Computed values

Q: What does r²SCAN give for the Sc-Pd-In compound ScPdIn2 in I4/mmm, no. 139?
A: The elastic constant (C11) is 120 GPa, the elastic constant (C12) is 51.6 GPa, the elastic constant (C13) is 77.1 GPa, the elastic constant (C33) is 107 GPa, the elastic constant (C44) is 41.3 GPa and the elastic constant (C66) is 25.3 GPa.

Q: What does r²SCAN give for the Sc-Ti-Ga compound ScTiGa in P4/nmm, no. 129?
A: The elastic constant (C11) is 121 GPa, the elastic constant (C12) is 98.9 GPa, the elastic constant (C13) is 46.9 GPa, the elastic constant (C33) is 189 GPa, the elastic constant (C44) is 57.5 GPa and the elastic constant (C66) is 94.4 GPa.

Q: What does r²SCAN give for Sr2RhIr in Amm2?
A: The elastic constant (C44) is 26.9 GPa, the elastic constant (C55) is 17.7 GPa and the elastic constant (C66) is 16.6 GPa.

Task: estimate the r²SCAN result for Mo8P5 in Pm.
Answer: elastic constant (C44) 167 GPa, elastic constant (C55) 96.5 GPa, elastic constant (C66) 166 GPa, elastic constant (C15) -14.0 GPa, elastic constant (C25) 9.0 GPa and elastic constant (C35) 3.2 GPa

Task: estimate the r²SCAN result for the Sr-Ag-In compound SrAgIn4 in Cmcm, no. 63.
Answer: elastic constant (C11) 76.9 GPa, elastic constant (C12) 28.0 GPa, elastic constant (C13) 42.1 GPa, elastic constant (C22) 89.5 GPa, elastic constant (C23) 23.1 GPa and elastic constant (C33) 73.8 GPa

Q: What does r²SCAN give for the Ba-Ir-Pd-Pt compound Ba8IrPdPt2 in Cmmm, no. 65?
A: The elastic constant (C44) is 10.6 GPa, the elastic constant (C55) is 11.4 GPa and the elastic constant (C66) is 9.0 GPa.

Q: What does r²SCAN give for La2Ni4Al5 in Fmmm?
A: The elastic constant (C11) is 177 GPa, the elastic constant (C12) is 60.9 GPa, the elastic constant (C13) is 80.4 GPa, the elastic constant (C22) is 144 GPa, the elastic constant (C23) is 76.7 GPa and the elastic constant (C33) is 149 GPa.

Q: What does r2SCAN+rVV10 give for N2 Pt1 Se2 in C2/m, no. 12?
A: The elastic constant (C46) is 1.2 GPa.

Task: estimate the r²SCAN result for the zirconium iron antimonide ZrFe4Sb in F-43m, no. 216.
Answer: elastic constant (C11) 229 GPa, elastic constant (C12) 114 GPa and elastic constant (C44) 86.5 GPa

Q: What does r²SCAN give for Cu3Al2 in R-3m?
A: The elastic constant (C11) is 271 GPa, the elastic constant (C12) is 102 GPa, the elastic constant (C13) is 58.1 GPa, the elastic constant (C33) is 304 GPa, the elastic constant (C44) is 47.0 GPa and the elastic constant (C14) is -52.1 GPa.

Task: estimate the r2SCAN+rVV10 result for C26H20Eu2N4O18 in P-1, no. 2.
Answer: elastic constant (C24) 6.4 GPa, elastic constant (C25) -1.4 GPa, elastic constant (C26) -11.2 GPa, elastic constant (C34) 0.7 GPa, elastic constant (C35) -4.8 GPa and elastic constant (C36) -1.0 GPa

Task: estimate the r²SCAN result for Na3La9O3(BO3)8 in P-62m.
Answer: elastic constant (C11) 226 GPa, elastic constant (C12) 84.6 GPa, elastic constant (C13) 76.5 GPa, elastic constant (C33) 155 GPa and elastic constant (C44) 43.0 GPa

Q: What does r²SCAN give for the terbium zirconium sulfide Tb2ZrS5 in Pnma, no. 62?
A: The elastic constant (C11) is 131 GPa, the elastic constant (C12) is 69.5 GPa, the elastic constant (C13) is 54.9 GPa, the elastic constant (C22) is 174 GPa, the elastic constant (C23) is 60.3 GPa and the elastic constant (C33) is 154 GPa.

Task: estimate the r²SCAN result for the La-Au-Sn compound La8AuSn2 in C2/m, no. 12.
Answer: elastic constant (C11) 52.3 GPa, elastic constant (C12) 26.4 GPa, elastic constant (C13) 25.2 GPa, elastic constant (C22) 65.6 GPa, elastic constant (C23) 41.8 GPa and elastic constant (C33) 50.3 GPa

Q: What does r²SCAN give for the terbium ruthenium phosphide Tb5Ru19P12 in P-62m, no. 189?
A: The elastic constant (C11) is 345 GPa, the elastic constant (C12) is 196 GPa, the elastic constant (C13) is 155 GPa, the elastic constant (C33) is 322 GPa and the elastic constant (C44) is 124 GPa.

Q: What does r²SCAN give for ScRhAl in Pnma?
A: The elastic constant (C44) is 57.7 GPa, the elastic constant (C55) is 37.0 GPa and the elastic constant (C66) is 33.3 GPa.

Q: What does r²SCAN give for the Sr-Au-Bi compound SrAu4Bi in F-43m, no. 216?
A: The elastic constant (C11) is 123 GPa, the elastic constant (C12) is 78.7 GPa and the elastic constant (C44) is 27.1 GPa.

Q: What does r²SCAN give for double perovskite Sr2ZnUO6?
A: The elastic constant (C46) is 4.5 GPa.

Q: What does r²SCAN give for the magnesium cobalt ruthenium phosphide Mg2CoRuP2 in Ibam, no. 72?
A: The elastic constant (C44) is 59.8 GPa, the elastic constant (C55) is 71.7 GPa and the elastic constant (C66) is 59.6 GPa.

Q: What does r²SCAN give for the lanthanum cobalt iridium phosphide La2CoIr4P3 in P-4m2, no. 115?
A: The elastic constant (C11) is 283 GPa, the elastic constant (C12) is 137 GPa, the elastic constant (C13) is 135 GPa, the elastic constant (C33) is 305 GPa, the elastic constant (C44) is 97.7 GPa and the elastic constant (C66) is 90.6 GPa.

Q: What does r²SCAN give for the Mg-Zn-Ga compound Mg3Zn9Ga2 in Immm, no. 71?
A: The elastic constant (C44) is 15.4 GPa, the elastic constant (C55) is 14.1 GPa and the elastic constant (C66) is 28.2 GPa.

Q: What does r²SCAN give for the yttrium iridium aluminum germanide Y2Ir4AlGe3 in P-4m2, no. 115?
A: The elastic constant (C11) is 207 GPa, the elastic constant (C12) is 161 GPa, the elastic constant (C13) is 145 GPa, the elastic constant (C33) is 235 GPa, the elastic constant (C44) is 49.3 GPa and the elastic constant (C66) is 60.5 GPa.

Task: estimate the r²SCAN result for alpha-CdSO4 in Pmn21.
Answer: elastic constant (C44) 39.8 GPa, elastic constant (C55) 23.3 GPa and elastic constant (C66) 22.2 GPa

Q: What does r2SCAN+rVV10 give for calcioaravaipaite (Ca2PbAlF9)?
A: The elastic constant (C24) is 5.0 GPa, the elastic constant (C25) is 2.5 GPa, the elastic constant (C26) is 8.2 GPa, the elastic constant (C34) is 7.6 GPa, the elastic constant (C35) is -10.0 GPa and the elastic constant (C36) is 1.9 GPa.